[r²SCAN] cubic Sc2O3 (Ia-3), gap: HSE06, wavelength: 589, thickness: 500: calculated Kane energy of the transition across the least direct gap = 0.00 eV